{"formula": "monoclinic InSb2Se4Br", "sg": "C2/m", "case": "two-dimensional structure, 1-layer slab", "xc": "MACE-MPA-0+D3(BJ) (machine-learned potential)", "cleaving energy [J/m2]": 0.44}
{"formula": "rhombohedral CaAsTe3", "sg": "R-3", "case": "two-dimensional structure, 1-layer slab", "xc": "MACE-MPA-0+D3(BJ) (machine-learned potential)", "cleaving energy [J/m2]": 0.38}
{"formula": "rhombohedral BiSbTe3", "sg": "R3m", "case": "two-dimensional structure, 2-layer", "xc": "PET-OMat-S+D3(BJ) (machine-learned potential)", "cleaving energy [J/m2]": 0.40}
{"formula": "rhombohedral MgSbSe3", "sg": "R-3", "case": "two-dimensional structure, 3-layer", "xc": "r2SCAN+D4", "cleaving energy [J/m2]": 0.25}
{"formula": "rhombohedral ordered Mo0.25W0.75S2", "sg": "R3m", "case": "two-dimensional structure, 1-layer slab", "xc": "PBE+D3(BJ)", "cleaving energy [J/m2]": 0.55}
{"formula": "α-PbO", "sg": "P4/nmm", "case": "sheet, 5 layers", "xc": "rev-vdW-DF2", "cleaving energy [J/m2]": 0.29}
{"formula": "monoclinic ordered Bi2S1.5Te1.5", "sg": "Cm", "case": "two-dimensional structure, 2-layer", "xc": "PBE+D3(BJ)", "cleaving energy [J/m2]": 0.48}
{"formula": "IrBr3", "sg": "C2/m", "case": "sheet, 1 layer", "xc": "PBE+D3(BJ)", "cleaving energy [J/m2]": 0.26}
{"formula": "BiSb3Se2Te4", "sg": "Cm", "case": "sheet, 1 layer", "xc": "PBE+D3(BJ)", "cleaving energy [J/m2]": 0.44}
{"formula": "monoclinic VSnS4", "sg": "C2/m", "case": "two-dimensional structure, 2-layer", "xc": "PBE+D3(BJ)", "cleaving energy [J/m2]": 0.40}
{"formula": "monoclinic In4TeSe2S", "sg": "Cm", "case": "two-dimensional structure, 2-layer", "xc": "r2SCAN+D3(BJ)", "cleaving energy [J/m2]": 0.24}
{"formula": "BiSbSeTe2", "sg": "R3m", "case": "sheet, 1 layer", "xc": "DFT-LDA", "cleaving energy [J/m2]": 0.35}
{"formula": "rhombohedral GeSb2Te4", "sg": "R3m", "case": "two-dimensional structure, 1-layer slab", "xc": "rev-vdW-DF2", "cleaving energy [J/m2]": 0.39}
{"formula": "SnGePCl", "sg": "Pmn21", "case": "sheet, 2 layers", "xc": "rev-vdW-DF2", "cleaving energy [J/m2]": 0.28}
{"formula": "monoclinic ordered Hf0.5Zr0.5Se2", "sg": "C2/m", "case": "two-dimensional structure, 3-layer", "xc": "PBE+D3(BJ)", "cleaving energy [J/m2]": 0.46}
{"formula": "4H-GaSe", "case": "two-dimensional structure, 1-layer slab", "xc": "PBE+D3(BJ)", "cleaving energy [J/m2]": 0.30}